Simulation summary

- Nb₂O₃F₃ (R3̄m, rhombohedral): r²SCAN unit cell volume (hexagonal axes) 374.2 Å³, number of formula units Z 3, volume per atom 15.59 Å³
- rock-salt LaSe (Fm3̄m, cubic): PET-OMat-S (machine-learned potential) conventional cell volume (8 atoms) 227.4 Å³, volume per atom 28.43 Å³
- AuAs (P2₁/m, monoclinic): PET-OMat-S (machine-learned potential) unit cell volume 78.06 Å³, number of atoms in the cell 4
- Th₃Si₃Br₂ (C2/m, monoclinic): r2SCAN+rVV10 unit cell volume 803.2 Å³, number of formula units Z 4
- MnCrTiO6 (P42nm): r2SCAN+U cell volume V 175.3 Å³, number of atoms in the cell 18
- hexagonal-diamond Ge: Tersoff (force field) volume of the conventional unit cell 90.50 Å³, number of atoms in the cell 4, volume per atom 22.63 Å³
- PbYGaO₄ (I4mm, tetragonal): GGA-PBEsol (remark: doubtful: it relaxed to a cell whose proportions differ from the given one's by over 8%) cell volume (Z = 2) 176.8 Å³
- Ti₂PtCu₂AuZn₂ (P4̄m2, tetragonal): r²SCAN unit cell volume (8 atoms) 115.4 Å³
- Na₂SiO₃ (Cmc2₁, orthorhombic): HSEsol cell volume V (Z = 4) 301.7 Å³
- La3Zn2 (I4/mmm): r2SCAN+rVV10 conventional cell volume (Z = 2) 279.0 Å³
- Ti₂Ru₄Ni₂B (I4/mmm, tetragonal): BEEF-vdW conventional cell volume (18 atoms) 232.7 Å³, volume per atom 12.93 Å³
- FeB4 (Pnnm): SevenNet-l3i5 (machine-learned potential) unit-cell volume (10 atoms) 70.87 Å³, volume per atom 7.087 Å³
- NaNbS₂ (P6̄m2, hexagonal): HSE unit-cell volume (Z = 1) 70.99 Å³, volume per atom 17.75 Å³
- Lu₂PdGa₈ (P4/mmm, tetragonal): GGA-PBE volume of the unit cell 204.3 Å³, number of atoms in the cell 11
- AlB2-type UB₂: RPBE volume of the unit cell (3 atoms) 33.66 Å³
- Mn₆Pt₂N (P4/mmm, tetragonal): GGA-PBE unit cell volume 115.3 Å³, number of formula units Z 1
- KHBr₂ (R3̄m, rhombohedral): HSE unit-cell volume (hexagonal axes) 448.6 Å³, number of formula units Z 3
- ordered PtIn₀.₇₅Ga₀.₂₅ (I4/mmm, tetragonal): PET-OMAD-S (machine-learned potential) unit cell volume (16 atoms) 269.2 Å³, volume per atom 16.83 Å³
- TaNb₃Se₆ (Pm, monoclinic): GFN1-xTB (tight binding) unit cell volume 182.2 Å³, number of formula units Z 1
- Li₄BN₂(N₃) (P4/mmm, tetragonal): r²SCAN unit-cell volume 123.2 Å³, number of formula units Z 1, volume per atom 12.32 Å³
- C5H4N4S (Ibam): r2SCAN+rVV10 volume of the conventional unit cell 1208 Å³, number of atoms in the cell 112, volume per atom 10.79 Å³
- Li₂CdSiSe₄ (P4̄2₁m, tetragonal): r²SCAN cell volume 391.7 Å³, number of formula units Z 2, volume per atom 24.48 Å³
- InGaN₂ (Pmc2₁, orthorhombic): r²SCAN cell volume 213.5 Å³, number of formula units Z 4
- Sc3MgGa2 (P4/mmm): r2SCAN+D3(BJ) cell volume 117.2 Å³, number of atoms in the cell 6, volume per atom 19.53 Å³